Simulation summary

HSE06 predicts that O 1s in tetragonal Ba$_{3}$Lu$_{2}$O$_{6}$ (space group #139) has a binding energy with respect to the top of the valence band of 526.11 eV. HSE06 gives Co at the Ga position in chalcopyrite silver gallium selenide (space group #122) a charge-state transition level (0/-1) referenced to the VBM of 0.05 eV and a charge-state transition level (0/-1) under the CBM of 1.35 eV. r2SCAN+rVV10 with HSE06 band edges gives I41/a BaMoO4(001) on P-43m Cu3NbS4(100) a band offset VBM(BaMoO$_{4}$) − VBM(Cu$_{3}$NbS$_{4}$) of -2.75 eV and a band offset CBM(BaMoO$_{4}$) − CBM(Cu$_{3}$NbS$_{4}$) of 0.20 eV. r2SCAN predicts that Pd8SbTe2 (space group C2/m) has a worst-axis ρ$_{0λ}$ of 28.2 ×10⁻¹⁶ Ω m². r2SCAN predicts that monoclinic CsCrP$_{2}$S$_{7}$ (space group #5) has a hole effective mass at 15° from the normal to the bc plane of 3.7 mₑ, a valence-band hole effective mass at an angle of 15° to c of 6.2 mₑ and a hole effective mass along the b axis of 14 mₑ. r2SCAN+rVV10 predicts that triclinic KHg$_{2}$SnBr$_{8}$ (space group #2) has a cell volume per atom of 33.0 Å³ per atom. r2SCAN+rVV10 gives Fd-3m La2Zr2O7(110) on R-3m SnSb2Te4(0001) a work of separation of 0.26 J/m^2, a minimum interfacial distance of 3.22 Å and an interface dipole potential of -0.01 eV. r2SCAN gives orthorhombic Y2MnC2 (space group Pnma, No. 62) an elastic tensor component C$_{11}$ of 189 GPa, an elastic tensor component C$_{12}$ of 45.5 GPa, an elastic tensor component C$_{13}$ of 71.8 GPa, an elastic tensor component C$_{22}$ of 280 GPa, an elastic tensor component C$_{23}$ of 60.5 GPa and an elastic tensor component C$_{33}$ of 196 GPa. r2SCAN predicts that orthorhombic Ag$_{2}$S (silver sulfide) (space group #63) has a c$_{V}$(298 K) of 0.288 J/g·K. r2SCAN gives hexagonal Ti$_{6}$FeGe$_{2}$ (space group #189) a ρ of 5.77 g/cm3. r2SCAN with the gap of HSE06, with independent particles gives orthorhombic ZnTiN$_{2}$ (zinc titanium nitride) (space group #33) an optical constant k of the film at 248 nm of 1.57 and a film n at 248 nm of 3.43. r2SCAN predicts that Sr7In3O2 (space group Cmmm) has a magnetic moment per atom of 0.02 μB per atom.